* CsRbH2S2 (Pm): MACE-MPA-0 (machine-learned potential) mean atomic volume 29.9 Å³ per atom
* Ba3Al2Se6 (C2/c): r²SCAN+rVV10 shifted to the HSE06 gap index of refraction at 589 nm almost perpendicular to the ab-plane 2.34, refractive index n_b at 589 nm 2.36, real part of the refractive index at 589 nm with the electric field 7° off the a axis 2.41
* Na3Sr2YbSb2As (Amm2): r²SCAN+rVV10 shifted to the HSE06 gap calculated optical absorption onset relative to E_g 0.00 eV, optical absorption edge at 10 μm⁻¹ (direct transitions only) 2.25 eV, 589 nm absorption coefficient due to k-conserving transitions 7.6 per μm, photovoltaic efficiency limit of a 0.5 μm film from direct optical transitions 31.4 %
* HfZr2Ni3PdAs4 (Pm): r2SCAN Hf-5d N(E_F) per eV per Hf atom 0.18, Zr-4d N(E_F) per eV per Zr atom 0.20, Ni-3d N(E_F) per eV per Ni atom 0.16, Pd-4d N(E_F) per eV per Pd atom 0.064, As-4s N(E_F) per eV per As atom 0.004, As-4p N(E_F) per eV per As atom 0.065
* Tl2VCl3F (Immm): HSE06 calculated bandgap 2.20 eV
* Ba (Fddd): r2SCAN atomization energy per atom 2.00 eV per atom, D_calc 3.47 g/cm³; vs measured: Ba (Im-3m): cohesive energy 1.82 eV per atom (heat of atomization); Ba (bcc, Im-3m): density 3.59 g/cm³ (293 K, X-ray diffraction)
* LiCaScF6 (P-6): PBEsol frequency of the lowest Γ-point optical mode (negative values denote imaginary frequencies) -133.2 1/cm, average high-frequency dielectric constant 2.640, directionally averaged long-wavelength refractive index 1.625, birefringence (n_e − n_o) 0.044
* antiperovskite Sr3BiN: r²SCAN+SOC (remark: The undoped crystal's own electrons and holes change the coefficient by 10 μV/K or more up to 10¹⁸ per cm³ at 600 K and up to 10¹⁹ at 900 K, and the second set's often at heavier doping and lower temperature too. Those values hang on the gap, and on giving electrons and holes the same relaxation time. r2SCAN usually makes a gap too narrow. HSE06 gives these bands a gap of 0.58 eV) intrinsic S at T = 300 K (DOS scattering model) 354 μV/K, intrinsic S at T = 600 K (DOS scattering model) 170 μV/K, intrinsic S at T = 900 K (DOS scattering model) 92 μV/K